{"formula": "manganese germanium diphosphide chalcopyrite", "xc": "optB86b-vdW", "cell volume (Z = 4) [Å³]": 319.4}
{"formula": "Sn3SiS8", "sg": "C2/m, No. 12", "xc": "MACE-MPA-0+D3(BJ) (machine-learned potential)", "cell volume [Å³]": 509.2, "number of formula units Z": 2}
{"formula": "Nb4GaC2", "sg": "R-3m, No. 166", "xc": "DFT (r2SCAN)", "cell volume (hexagonal axes, Z = 3) [Å³]": 301.6}
{"formula": "ScTaIr2", "sg": "Cmmm, No. 65", "xc": "mBEEF", "cell volume [Å³]": 127.1, "number of atoms in the cell": 8}
{"formula": "Ni2AuSn", "sg": "F-43m", "xc": "revPBE", "cell volume [Å³]": 249.1, "number of formula units Z": 4, "volume per atom [Å³]": 15.57}
{"formula": "CaZnO2", "sg": "Pnma, No. 62", "xc": "r²SCANh", "cell volume [Å³]": 189.3, "number of formula units Z": 4, "volume per atom [Å³]": 11.83}
{"formula": "YPaIr2Ge4", "sg": "Immm", "xc": "DFT (r2SCAN)", "cell volume [Å³]": 604.5, "number of formula units Z": 4}
{"formula": "NaCl-type scandium antimonide", "xc": "r²SCAN+rVV10", "cell volume (8 atoms) [Å³]": 201.2}
{"formula": "(H3O)NH4Ge2Cl6", "sg": "R3", "xc": "r²SCAN+rVV10", "cell volume (hexagonal axes, 51 atoms) [Å³]": 853.2}
{"formula": "CoPt2Ni2", "sg": "R3m", "xc": "EAM (force field)", "cell volume (hexagonal axes) [Å³]": 190.6, "number of atoms in the cell": 15}
{"formula": "CuPt-ordered InGaAs2", "sg": "R3m, No. 160", "xc": "r²SCAN+rVV10", "cell volume (hexagonal axes) [Å³]": 303.6, "number of formula units Z": 3}
{"formula": "Ca2Ni2Cu", "sg": "Immm", "xc": "DFT (r2SCAN)", "cell volume [Å³]": 182.1, "number of atoms in the cell": 10, "volume per atom [Å³]": 18.21}
{"formula": "Ba4P2ClBr", "sg": "P2/m", "xc": "GAM", "cell volume (8 atoms) [Å³]": 302.3}
{"formula": "PbGe5Se6", "sg": "P-62m, No. 189", "xc": "PET-OMat-S (machine-learned potential)", "cell volume [Å³]": 290.2, "number of atoms in the cell": 12}
{"formula": "rock salt magnesium sulphide", "xc": "r²SCAN+D4", "cell volume [Å³]": 139.3, "number of formula units Z": 4}
{"formula": "RbTlI2", "sg": "R3m, No. 160", "xc": "PET-MAD-S 1.6 (machine-learned potential)", "cell volume (hexagonal axes) [Å³]": 565.4, "number of formula units Z": 3, "volume per atom [Å³]": 47.12}
{"formula": "cobalt tantalate", "sg": "P4_2/mnm, No. 136", "xc": "B3LYP", "cell volume [Å³]": 211.3, "number of formula units Z": 2, "volume per atom [Å³]": 11.74}
{"formula": "Li2NbOsSe6", "sg": "R3", "xc": "DFT (PBE)", "cell volume (hexagonal axes, Z = 3) [Å³]": 627.4, "volume per atom [Å³]": 20.91}
{"formula": "zirconium diselenide", "sg": "P4_2/nmc, No. 137", "xc": "DFT (LDA)", "cell volume (6 atoms) [Å³]": 136.8}
{"formula": "KAgCuO4", "sg": "C2/m, No. 12", "xc": "DFT (r2SCAN)", "cell volume (14 atoms) [Å³]": 225.1}
{"formula": "Zn3BeAl8O16", "sg": "P-4m2, No. 115", "xc": "DFT (r2SCAN)", "cell volume [Å³]": 254.8, "number of formula units Z": 1, "volume per atom [Å³]": 9.100}
{"formula": "InAl3Sb4", "sg": "R3m", "xc": "PET-OMAD-S (machine-learned potential)", "cell volume (hexagonal axes, 24 atoms) [Å³]": 729.5}
{"formula": "Hf2MnCo", "sg": "P4/mmm", "xc": "DFT (r2SCAN)", "cell volume (Z = 1) [Å³]": 62.24, "volume per atom [Å³]": 15.56}
{"formula": "KNa2Au3BiSb", "sg": "R3m", "xc": "hybrid DFT (HSE06)", "cell volume (hexagonal axes) [Å³]": 659.3, "number of formula units Z": 3}